Simulation summary

We ran G0W0 from r2SCAN, with spin-orbit coupling where it matters, at 300 K on Al2GeN4Zn in I-42m and found that its density-of-states mass of the holes by G0W0 is 3.92 mₑ.

We ran G0W0 from r2SCAN, with spin-orbit coupling where it matters, at 300 K on O7Y2Zr2 in Fd-3m (start: r²SCAN, carriers: holes) and found that its density-of-states mass of the holes by G0W0 is 6.87 mₑ.